DFT results

We ran DFT-r2SCAN on Fe2NiPd9 (#123) and found that its mean Bader basin volume (Fe) is 10.7 Å³, its mean Bader basin volume (Ni) is 11.3 Å³ and its mean Bader basin volume (Pd) is 15.4 Å³. We ran r2SCAN+U on BaMn2(P2O7)2 (#2) and found that its mean Bader basin volume (Ba) is 25.0 Å³, its mean Bader basin volume (Mn) is 7.8 Å³, its mean Bader basin volume (P) is 2.8 Å³ and its mean Bader basin volume (O) is 15.4 Å³. When Ta3V2Mo (#65) is calculated with DFT-r2SCAN, the mean Bader basin volume (Ta) is 17.9 Å³, the mean Bader basin volume (V) is 12.8 Å³ and the mean Bader basin volume (Mo) is 18.3 Å³. We ran r2SCAN+rVV10 on Ba3Au2As4 (#12) and found that its mean Bader basin volume (Ba) is 26.9 Å³, its mean Bader basin volume (Au) is 27.4 Å³ and its mean Bader basin volume (As) is 28.6 Å³. We ran DFT-r2SCAN on Pd12PtIn3 (P4/mmm) and found that its mean Bader basin volume (Pd) is 15.9 Å³, its mean Bader basin volume (Pt) is 17.2 Å³ and its mean Bader basin volume (In) is 14.4 Å³. When K3Tl3SrI8 (#166) is calculated with r2SCAN+rVV10, the mean Bader basin volume (K) is 22.9 Å³, the mean Bader basin volume (Tl) is 34.1 Å³, the mean Bader basin volume (Sr) is 20.6 Å³ and the mean Bader basin volume (I) is 56.7 Å³. We ran DFT-r2SCAN on LaIr2As2 (P4/nmm) and found that its mean Bader basin volume (La) is 20.1 Å³, its mean Bader basin volume (Ir) is 20.4 Å³ and its mean Bader basin volume (As) is 16.2 Å³. When Sr6Sb2O11 (P1) is calculated with DFT-r2SCAN, the mean Bader basin volume (Sr) is 17.0 Å³, the mean Bader basin volume (Sb) is 10.1 Å³ and the mean Bader basin volume (O) is 15.7 Å³. When K2UO2S2 (#12) is calculated with DFT-r2SCAN, the mean Bader basin volume (K) is 20.8 Å³, the mean Bader basin volume (U) is 16.5 Å³, the mean Bader basin volume (O) is 16.7 Å³ and the mean Bader basin volume (S) is 35.0 Å³. We ran DFT-r2SCAN on Y2PdPt4Al3 (#115) and found that its mean Bader basin volume (Y) is 15.2 Å³, its mean Bader basin volume (Pd) is 20.0 Å³, its mean Bader basin volume (Pt) is 27.7 Å³ and its mean Bader basin volume (Al) is 7.2 Å³. We ran DFT-r2SCAN on Y2Rh5InB2 (#127) and found that its mean Bader basin volume (Y) is 13.3 Å³, its mean Bader basin volume (Rh) is 17.7 Å³, its mean Bader basin volume (In) is 16.8 Å³ and its mean Bader basin volume (B) is 8.1 Å³. We ran DFT-r2SCAN on HfCo6Ge6 (#191) and found that its mean Bader basin volume (Hf) is 13.1 Å³, its mean Bader basin volume (Co) is 11.2 Å³ and its mean Bader basin volume (Ge) is 14.4 Å³.